Within optB86b-vdW, hexagonal BaPtP (space group P-6m2) is found to have a volume of the conventional unit cell (3 atoms) of 71.88 Å³. Within DFT (r2SCAN), rhombohedral Mg16Al12Ge (space group R3m) is found to have a volume of the unit cell (hexagonal axes) of 1707 Å³ and a number of atoms in the cell of 87. Within DFT (r2SCAN), rhombohedral Hg2HfF6 (space group R3m) is found to have a cell volume (hexagonal axes) of 578.1 Å³ and a number of atoms in the cell of 27. Within DFT (r2SCAN), orthorhombic Ni2Ir (space group Cmcm) is found to have a volume of the conventional unit cell (12 atoms) of 142.9 Å³. Rh7Ir2 (space group P-31m) was studied in DFT (r2SCAN), where its unit cell volume equals 124.4 Å³ and its number of formula units Z equals 1. Within DFT (r2SCAN), rhombohedral Hf4Co2Cu (space group R-3m) is found to have a cell volume (hexagonal axes, 21 atoms) of 362.0 Å³. Within MACE-MPA-0 (machine-learned potential), TaW (space group Cmmm) is found to have a cell volume (Z = 2) of 67.95 Å³ and a volume per atom of 16.99 Å³. Within DFT-LDA, rhombohedral Bi3AsSe3 (space group R3m) is found to have a unit cell volume (hexagonal axes) of 615.0 Å³, a number of formula units Z of 3 and a volume per atom of 29.29 Å³. Within DFT (r2SCAN), tetragonal MnCu3As2 (space group P4/nmm) is found to have a volume of the unit cell of 173.9 Å³ and a number of formula units Z of 2. Within DFT (r2SCAN), orthorhombic SmFe2B2 (space group Fddd) is found to have a volume of the conventional unit cell (40 atoms) of 512.8 Å³. Y2NiTe6 (space group Amm2) was studied in r2SCAN+rVV10, where its conventional cell volume equals 491.4 Å³ and its number of formula units Z equals 2. Within MACE-MPA-0 (machine-learned potential), orthorhombic ScAlPb4Nb2O12 (space group Amm2) is found to have a cell volume V (40 atoms) of 543.9 Å³. orthorhombic CsGdCdSe3 (space group Cmcm) was studied in PET-OMat-S (machine-learned potential), where its unit-cell volume equals 802.4 Å³ and its number of atoms in the cell equals 24. hexagonal KCr3Se3 (space group P6_3/m) was studied in DFT (PBE), where its unit-cell volume equals 299.9 Å³ and its number of atoms in the cell equals 14. Within DFT (PBE), monoclinic Mo2SbS2 (space group P2_1/m) is found to have a unit cell volume (Z = 2) of 193.2 Å³. Within DFT (PBEsol), orthorhombic MgCdHgS3 (space group Imm2) is found to have a volume of the unit cell (12 atoms) of 289.8 Å³.